DFT results

crystal; symmetry; functional; total magnetic moment [μB/formula unit]
Li4UO5; #87; r2SCAN+rVV10; 0.00